[GGA-PBE] Fe2Ga9 [I4/mmm, tetragonal]: crystallographic density D_x = 6.50 g/cm3, decomposition energy ΔE_d (compound minus competing phases) = 173 meV per atom, cohesive energy = 3.04 eV atom⁻¹, electronic density of states at the Fermi level N(E_F) = 0.44 per eV per atom